Calculated properties

Within HSE06, OsCsF6 (No. 166) is found to have a cell volume (hexagonal axes, Z = 3) of 475.3 Å³. Within r²SCAN, MgHg3S2Te2 (R3m) is found to have a cell volume (hexagonal axes) of 723.7 Å³, a number of atoms in the cell of 24 and a volume per atom of 30.16 Å³. Nb5Se4 (No. 87) was studied in PBEsol, where its cell volume equals 330.1 Å³ and its number of formula units Z equals 2. Li4CdP2 (P3m1) was studied in r²SCAN+rVV10, where its cell volume equals 117.2 Å³ and its number of formula units Z equals 1.